Q: What does r²SCAN give for HfMgGd3KO8 in P-421m, tetragonal?
A: The mean surface energy of the equilibrium morphology is 0.60 J/m², the dominant facet family's share of the equilibrium crystal shape (ECS) area is 67 %, the flatness of the Wulff polyhedron is 4.36, the elongation of the Wulff polyhedron is 1, the sphericity Ψ of the equilibrium particle shape is 0.63 and the ΔEf (5 nm particle) is -3.268 eV/atom.

Task: estimate the r2SCAN+rVV10 result for amorphous Ge73Si11Zn10Ti6 oxide (remark: a learned potential made the glass; this method failed its lab check; its conductivities tend to be low).
Answer: κAF at 600 K 0.693 W/mK

Task: estimate the r²SCAN result for Rh3CaSi2 in Imma, orthorhombic.
Answer: Ca 3d partial density of states at the Fermi level per eV per Ca atom 0.13, Rh 4d partial density of states at the Fermi level per eV per Rh atom 0.37 and Si 3p partial density of states at the Fermi level per eV per Si atom 0.26

Q: What does r2SCAN+U give for NiAgF6 in P21/c, monoclinic?
A: The F a-axis RMS displacement at 298 K is 0.110 angstrom, the b-axis RMS displacement of F at 298 K is 0.112 angstrom and the u_rms,∥c(F, 298 K) is 0.112 angstrom.

Q: What does r²SCAN give for Ir2Y5Sb in I4/mcm, tetragonal?
A: The 450 nm reflectance is 44 %, the 550 nm reflectance is 48 %, the 633 nm reflectance is 45 % and the 650 nm reflectance is 45 %.

Task: estimate the r²SCAN result for Hf3CoNi2 in P4/mmm.
Answer: abs(m_spin) on Co (SOC) 1.47 μB and total spin magnetic moment with spin-orbit coupling 1.13 μB per formula unit

Task: estimate the r²SCAN result for Ca4Pd2N in I4/mmm.
Answer: unscreened Drude plasma energy 2.99 eV, minimum principal-axis bare plasma energy ħω_p,min 2.24 eV, lowest-energy plasmon 5.82 eV, −ε1/ε2 at 633 nm 0.10, solar absorptance of an opaque sample 56 % and visible transmittance T_vis at a film thickness of 10 nm 37 %

Q: What does r²SCAN give for NiBaSi in Cmce, orthorhombic?
A: The ρ × λ (worst axis) is 50.2 ×10⁻¹⁶ Ω m².

In experiments on Zn (P63/mmc), the C66 is 67 GPa (hcp, single crystal).
Task: estimate the MS2 result for hcp Zn in P63/mmc, hexagonal.
Answer: elastic stiffness constant C66 79.6 GPa

Q: What does r²SCAN give for Hg2CaBaF8 in I-4m2, tetragonal?
A: The valence-band separation Ev1 − Ev2 is 0.00 eV.

Q: What does r2SCAN+U give for CuAg6F12 in P-1, triclinic?
A: The distance between the nearest copper and fluorine atoms is 1.90 angstrom and the distance between the nearest silver and fluorine atoms is 2.10 angstrom.

Task: estimate the r²SCAN result for Al4NiDy in Cmcm, orthorhombic.
Answer: mean atoms-in-molecules (AIM) basin volume for Dy 17.0 Å³, mean atoms-in-molecules (AIM) basin volume for Ni 27.6 Å³ and mean atoms-in-molecules (AIM) basin volume for Al 14.3 Å³

Task: estimate the r2SCAN+rVV10 result for AgY6Te5 in C2/m, monoclinic.
Answer: total DOS at the Fermi energy calculated with SOC 0.36 per eV per atom

Task: estimate the r²SCAN result for Cu2SiS3 in Cmc21, orthorhombic.
Answer: frequency of the lowest Γ-point optical mode (negative values denote imaginary frequencies) 68.87 cm⁻¹, mean clamped-ion dielectric constant 7.817 and directionally averaged long-wavelength refractive index 2.796

Task: estimate the r²SCAN result for CsH5P2O8 in P21/c, monoclinic.
Answer: convex hull distance ΔE_hull 0.0 meV per atom, cohesive energy 4.42 eV/atom and ρ 2.72 g/cm3

Q: What does r2SCAN+rVV10 give for BiY2Rb3Se6 in C2/m, monoclinic?
A: The me* is 0.77 m₀.

Task: estimate the r²SCAN result for IrMn5 in Cmmm, orthorhombic.
Answer: ρ 9.20 g/cm3, E_hull (compound itself excluded from the hull) 12 meV per atom, cohesive energy 4.11 eV/atom and density of states at the Fermi energy 0.40 per eV per atom

Task: estimate the r²SCAN result for a neutral Te vacancy (site 4 of 5) in MgCd5STe5 in P3m1 (36-atom cell, from the pure elements).
Answer: formation energy 2.98 eV

Q: What does strained cells' levels (r2SCAN, without spin-orbit coupling) give for SnHgK2Se4 in I-42m, tetragonal?
A: The conduction-band deformation potential is 1.6 eV.

Q: What does r²SCAN give for PtRh2Ni in I-4m2, tetragonal?
A: The electronic DOS at the Fermi energy is 1.23 per eV per atom.

Q: What does r²SCAN give for Sm4CeN5 in I4/m, tetragonal?
A: The distance between the nearest cerium and nitrogen atoms is 2.45 angstrom and the distance between the nearest samarium and nitrogen atoms is 2.50 angstrom.

Q: What does r²SCAN give for wadeite-type K2Si4O9?
A: The electron density-of-states effective mass is 0.47 m₀, the NC (300 K) is 8e+18 per cm³, the energy of the next conduction band above the lowest one is 1.75 eV, the mh is 2.7 m₀, the valence-band density-of-states effective mass is 5.6 m₀ and the effective density of states in the valence band at 300 K is 3.4e+20 per cm³.

Task: estimate the r2SCAN+rVV10 result for Hf (10-10) on MgWO4 (010) (remark: this method failed a lab check: work of separation).
Answer: ideal work of separation (W_sep) 2.15 J/m²

Task: estimate the MS0 result for In3V4 in P6/mmm, hexagonal (remark: not the ground state; doubtful).
Answer: mean atomic volume 17.1 Å^3/atom

Q: What does HSE give for F substituting for O (site 4 of 4) in monazite-type CaSeO4 in P21/c (1 in 16)?
A: The ΔE_sub is -0.42 eV.

Q: What does HSE give for C21H14F2O2 in P-1, triclinic?
A: The calculated lowest direct bandgap is 3.15 eV and the calculated SOC-corrected band gap is 3.09 eV.

Q: What does vdW-DF2 give for Ga4Ca2Sr in Immm, orthorhombic?
A: The mean atomic volume is 28.3 Å^3/atom.

Q: What does r²SCAN give for K2BaOsO4 in I-4m2?
A: The convex hull distance ΔE_hull is 5 meV per atom, the cohesive energy is 4.73 eV/atom, the ρ is 5.54 g/cm3 and the SOC-corrected formation energy is -1.826 eV/atom.

Task: estimate the a dielectric-dependent hybrid + SOC result for the interface of Ba0.5Pb0.5Hf0.5Ti0.5O3 with SrSnO3 (substrate: K0.5Na0.5NbO3(001)) (remark: this method failed a lab check: barrier for electrons).
Answer: barrier height for electrons going from Ba0.5Pb0.5Hf0.5Ti0.5O3 to SrSnO3 -0.409 eV

Task: estimate the r2SCAN+rVV10 result for the random-alloy phase of CdGe0.875Si0.125As2 in I-42d, tetragonal.
Answer: mean atomic volume 24.8 Å^3/atom

Task: estimate the r²SCAN result for Tl2AgC2O6 in C2/m, monoclinic.
Answer: distance between the nearest carbon and oxygen atoms 1.25 angstrom, distance between the nearest silver and oxygen atoms 2.15 angstrom and distance between the nearest thallium and oxygen atoms 2.80 angstrom

Task: estimate the r²SCAN result for As6O13 in P21/m.
Answer: electron density-of-states effective mass 0.39 m₀, NC (300 K) 6.1e+18 per cm³, energy of the next conduction band above the lowest one 1.65 eV, mh 3.1 m₀, valence-band density-of-states effective mass 8.5 m₀ and effective density of states in the valence band at 300 K 6.2e+20 per cm³